MACE-MPA-0 (machine-learned potential) gives ScV₃NiN₅ (Amm2, orthorhombic) a unit cell volume (20 atoms) of 298.7 Å³.
B3LYP predicts that CaMg₃₁Ge₁₆ (I-43m, cubic) has a unit-cell volume (Z = 2) of 2137 Å³.
PBEsol gives LuSeF (Cmcm, orthorhombic) a unit cell volume of 241.7 Å³ and a number of formula units Z of 4.
r2SCAN predicts that orthorhombic gadolinium aluminate has a unit-cell volume of 207.0 Å³ and a number of atoms in the cell of 20.